Simulation summary

Q: What does r2SCAN give for cubic double perovskite Ba₂ScOsO₆?
A: The net magnetic moment is 0.00 μB/formula unit.

Task: estimate the r2SCAN result for VPd₅Se (P4/mmm).
Answer: net magnetic moment 0.00 μB/formula unit

Q: What does r2SCAN give for Ti5VC6 (C2/m)?
A: The net magnetic moment is 0.00 μB/formula unit.

Q: What does r2SCAN+rVV10 give for NaGaGe2O6 (C2/c)?
A: The net magnetic moment is 0.00 μB/formula unit.

Task: estimate the r2SCAN result for ZnZr₄N₅ (P2/m).
Answer: net magnetic moment 0.00 μB/formula unit

Q: What does r2SCAN+U give for KMnF₄ (P2₁/c) (remark: the magnetic order is undecided)?
A: The net magnetic moment is 4.00 μB/formula unit.

Task: estimate the r2SCAN+rVV10 result for Fr2SrCaBi2 (Pmc21).
Answer: net magnetic moment 0.00 μB/formula unit

Q: What does r2SCAN give for Co₃Ga (Pm-3m)?
A: The net magnetic moment is 4.56 μB/formula unit.